Computed values

Formula	Space group	Case	Functional	Remark	E_surf [J/m2]
Lu2O6W(21-1)	P2/c	-	r2SCAN meta-GGA	-	1.07
ScZn2	P63/mmc	(10-10) surface, ending in Sc2Zn over 2 Zn	r2SCAN meta-GGA	-	1.37
MoRh6Sn(001)	P4/mmm	-	r2SCAN meta-GGA	-	1.85
GaIrTi6(221)	Pm-3	-	r2SCAN meta-GGA	-	2.13
BaBi3(111)	Pm-3m	terminated by BaBi3 over BaBi3	r2SCAN+rVV10	-	0.52
B2CdIr5MgNi(103)	P2/m	spin-paired calculation	r2SCAN meta-GGA	-	2.13
As2CaCoRu(100)	I-4m2	d_slab = 7.9 Å	HSE06 hybrid DFT	doubtful: it includes the strain energy of another functional's geometry	1.37
AlGaMn(100)	Amm2	-	r2SCAN meta-GGA	-	1.40
In2PPt8(001)	P4/mmm	-	r2SCAN meta-GGA	-	1.42
AgHg2InS4(31-3)	Cm	-	r2SCAN+rVV10	-	0.41
NiP	Cmc21	(110) surface, ending in Ni over P	r2SCAN meta-GGA	-	1.25
AsGaInP(01-18)	R3m	-	r2SCAN meta-GGA	-	0.71